ZnNbF6 (P312) / r2SCAN / n-type DOS effective mass: 17 mₑ / electron effective density of states (Nc) at 300 K: 1.8e+21 cm^-3 / energy difference from the first conduction band to the next with the same spin: 0.01 eV / mh*: 29 mₑ / density-of-states mass md* for holes: 14 mₑ / Nv at 300 K: 1.3e+21 cm^-3
Na3Mg2H7 (I4/mmm) / r2SCAN / n-type DOS effective mass: 1.3 mₑ / electron effective density of states (Nc) at 300 K: 3.7e+19 cm^-3 / energy distance from the lowest conduction band to the next: 0.45 eV / mh*: 1.1 mₑ / density-of-states mass md* for holes: 4.0 mₑ / Nv at 300 K: 2e+20 cm^-3
magnesium hafnate (MgHfO3) (R3c, no. 161) / r2SCAN / n-type DOS effective mass: 8.4 mₑ / electron effective density of states (Nc) at 300 K: 6.1e+20 cm^-3 / energy distance from the lowest conduction band to the next: 0.00 eV / mh*: 3.3 mₑ / density-of-states mass md* for holes: 7.6 mₑ / Nv at 300 K: 5.3e+20 cm^-3
CsSrIrCl6 (P312, no. 149) / r2SCAN+rVV10 / n-type DOS effective mass: 8.6 mₑ / electron effective density of states (Nc) at 300 K: 6.4e+20 cm^-3 / energy distance from the lowest conduction band to the next: 0.02 eV / mh*: 12 mₑ / density-of-states mass md* for holes: 19 mₑ / Nv at 300 K: 2.1e+21 cm^-3
LaNpO2Cl2 (P4mm, no. 99) / r2SCAN / n-type DOS effective mass: 3.7 mₑ / electron effective density of states (Nc) at 300 K: 1.8e+20 cm^-3 / energy difference from the first conduction band to the next with the same spin: 0.01 eV / mh*: 11 mₑ / density-of-states mass md* for holes: 13 mₑ / Nv at 300 K: 1.2e+21 cm^-3
Cs4AgI3 (Cmmm) / r2SCAN+rVV10 / n-type DOS effective mass: 2.4 mₑ / electron effective density of states (Nc) at 300 K: 9.2e+19 cm^-3 / energy distance from the lowest conduction band to the next: 0.30 eV / mh*: 4.1 mₑ / density-of-states mass md* for holes: 6.6 mₑ / Nv at 300 K: 4.3e+20 cm^-3
NdSmO2(O2) (Cm, no. 8) / r2SCAN / n-type DOS effective mass: 1.8 mₑ / electron effective density of states (Nc) at 300 K: 6.2e+19 cm^-3 / energy distance from the lowest conduction band to the next: 0.55 eV / mh*: 1.5 mₑ / density-of-states mass md* for holes: 3.2 mₑ / Nv at 300 K: 1.4e+20 cm^-3
La(SH)S (P21/m, no. 11) / r2SCAN / n-type DOS effective mass: 2.8 mₑ / electron effective density of states (Nc) at 300 K: 1.2e+20 cm^-3 / energy distance from the lowest conduction band to the next: 0.49 eV / mh*: 0.85 mₑ / density-of-states mass md* for holes: 1.8 mₑ / Nv at 300 K: 6e+19 cm^-3
Lu3TaO7 (Pnma, no. 62) / r2SCAN / n-type DOS effective mass: 9.1 mₑ / electron effective density of states (Nc) at 300 K: 6.9e+20 cm^-3 / energy distance from the lowest conduction band to the next: 0.00 eV / mh*: 2.3 mₑ / density-of-states mass md* for holes: 4.0 mₑ / Nv at 300 K: 2e+20 cm^-3
NaTlS2O7 (P-1, no. 2) / r2SCAN / n-type DOS effective mass: 0.81 mₑ / electron effective density of states (Nc) at 300 K: 1.8e+19 cm^-3 / energy distance from the lowest conduction band to the next: 0.34 eV / mh*: 6.0 mₑ / density-of-states mass md* for holes: 7.4 mₑ / Nv at 300 K: 5e+20 cm^-3
NaPrW2O8 (C2/m, no. 12) / r2SCAN / n-type DOS effective mass: 3.3 mₑ / electron effective density of states (Nc) at 300 K: 1.5e+20 cm^-3 / energy distance from the lowest conduction band to the next: 0.09 eV / mh*: 6.6 mₑ / density-of-states mass md* for holes: 9.7 mₑ / Nv at 300 K: 7.6e+20 cm^-3
BaAg2Hg2O4 (P4/nbm, no. 125) / r2SCAN / n-type DOS effective mass: 0.33 mₑ / electron effective density of states (Nc) at 300 K: 4.8e+18 cm^-3 / energy distance from the lowest conduction band to the next: 0.28 eV / mh*: 1.6 mₑ / density-of-states mass md* for holes: 1.7 mₑ / Nv at 300 K: 5.6e+19 cm^-3